Crystal	Symmetry	System	Theory	Remark	Result
NaLi$_2$BP$_2$O$_8$	P$\bar{1}$	free holes	HSE06 + spin-orbit coupling	-	Seebeck coefficient (1e+18 cm⁻³ doping, 900 K) 816 uV/K; Seebeck coefficient (1e+19 cm⁻³ doping, 900 K) 617 uV/K; Seebeck coefficient (1e+20 cm⁻³ doping, 900 K) 419 uV/K; Seebeck coefficient (1e+21 cm⁻³ doping, 900 K) 224 uV/K
ZrP	Fm-3m	-	r2SCAN	-	DOS at the Fermi level 0.45 per eV per atom
magnesium chloroaluminate	C2/c	-	r2SCAN+rVV10	-	linear pressure coefficient of E$_g$ 13.5 meV/GPa; calculated volumetric deformation potential of the energy gap -0.14 eV; calculated volume deformation potential of the minimum direct band gap 0.23 eV; hydrostatic bulk modulus 10.7 GPa
Ga2Te3	Imm2	at 600 K	r2SCAN+rVV10	-	phonon thermal conductivity 1.8 W/(m·K); isotopically pure κ$_{ph}$ 1.8 W/(m·K); lattice contribution to the thermal conductivity with 100 nm grains 1.5 W/(m·K); thermal diffusivity α (lattice only) 1.4 mm²/s; C$_V$ per unit volume 1.31 MJ/(m³ K); anharmonic phonon line width in % of frequency (heat-capacity-weighted average) 2.8
Ta$_3$Ni$_2$Ga	C2/m	-	r2SCAN	-	formation energy per atom -0.32 eV per atom
SnSiF$_6$	Fm$\bar{3}$m	free holes	r2SCAN + spin-orbit coupling	-	Seebeck coefficient (1e+18 cm⁻³ doping, 300 K) 771 uV/K; Seebeck coefficient (1e+19 cm⁻³ doping, 300 K) 573 uV/K; Seebeck coefficient (1e+20 cm⁻³ doping, 300 K) 374 uV/K; Seebeck coefficient (1e+21 cm⁻³ doping, 300 K) 174 uV/K
Sc3As2	Pnma	-	r2SCAN	-	phonon free energy F$_{ph}$(50 K) 34 meV atom⁻¹; phonon free energy F$_{ph}$(100 K) 32 meV atom⁻¹; phonon free energy F$_{ph}$(200 K) 16 meV atom⁻¹; phonon free energy F$_{ph}$(298 K) -10 meV atom⁻¹; phonon free energy F$_{ph}$(600 K) -134 meV atom⁻¹; phonon free energy F$_{ph}$(1000 K) -356 meV atom⁻¹
AgZnRhF6	P-31c	-	r2SCAN	-	electron DOS effective mass 15 m₀; conduction band effective density of states N$_c$ at 300 K 1.4e+21 cm⁻³; energy distance from the lowest conduction band to the next 0.00 eV; hole eff. mass 4.3 m₀; DOS effective mass m*$_{DOS}$ (holes) 7.6 m₀; VB effective density of states at 300 K 5.3e+20 cm⁻³
Y2Pd4CuSb3	P-4m2	-	r2SCAN	-	CIELAB lightness 72; colour parameter a* 0.00; b* value 2; C* value in CIELAB color space 2
Pt$_2$Bi$_2$Te	P2$_1$/m	-	r2SCAN+rVV10	-	CIELAB lightness 80; colour parameter a* 1; b* value 1; C* value in CIELAB color space 2
ScIrGe	P4/nmm	-	r2SCAN	-	imaginary part of the dielectric constant due to interband transitions at 0.5 eV 26; imaginary part of the dielectric constant due to interband transitions at 0.75 eV 34; imaginary part of the dielectric constant due to interband transitions at 1 eV 30; imaginary part of the dielectric constant due to interband transitions at 1.25 eV 22; imaginary part of the dielectric constant due to interband transitions at 1.5 eV 15; imaginary part of the dielectric constant due to interband transitions at 2 eV 10
Nb(100) contact on CaSe(100)	-	-	r2SCAN+rVV10 with HSE06 band edges	this method failed a lab check: a barrier's change between two metals on one substrate	φ$_{Bn}$ 0.257 eV; φ$_{Bp}$ 2.59 eV
tetragonal calcium dichloride	-	(110) facet	r2SCAN	-	γ$_{surf}$ 0.28 J m⁻²
C$_3$H$_5$N$_3$S	P2$_1$/c	-	r2SCAN+rVV10	-	V$_{zz}$(S) 15.9 ×10²¹ V/m²; EFG asymmetry parameter η at the S site 0.88; unsigned quadrupole coupling constant (QCC) of S 26.7 MHz; highest S NQR frequency 15.0 MHz
SrHfAu$_2$	P4/mmm	fixed SrHfPd$_2$ cell	OFR2	-	calculated electronic band gap 0.00 eV
Na$_4$MnN$_3$	C2/c	-	r2SCAN shifted to the HSE06 gap	-	static index of refraction (electronic only) 2.02; electronic contribution to the dielectric constant 4.08; refractive index at 589 nm 2.11; long-wavelength birefringence 0.372; birefringence at 589 nm 0.430; Abbe number V$_d$ 14